Computed values

- A15 Mo₃Al (Pm3̄n): PET-OMAD-S (machine-learned potential) cell volume V 119.0 Å³, number of formula units Z 2
- KH₃F₄ (R3̄c): DFT (r2SCAN) cell volume V (hexagonal axes) 551.0 Å³, number of atoms in the cell 48
- Sr₂BiSbV₂O₁₀ (P1): DFT (r2SCAN) cell volume V 252.3 Å³, number of atoms in the cell 16, volume per atom 15.77 Å³
- Y2IrCu3 (R-3m): r2SCAN+rVV10 cell volume V (hexagonal axes) 299.0 Å³, number of formula units Z 3
- ScIn₂₄Al₇N₃₂ (P1): r2SCANh cell volume V (Z = 1) 906.9 Å³, volume per atom 14.17 Å³
- Hg₃SnF₆ (C2/m): DFT (r2SCAN) cell volume V (20 atoms) 356.2 Å³, volume per atom 17.81 Å³
- 2H-LiNbS₂ (P6₃/mmc): DFT (LDA) cell volume V 119.9 Å³, number of formula units Z 2
- Cs3CuO (P63/mmc): DFT (r2SCAN) cell volume V 396.1 Å³, number of formula units Z 2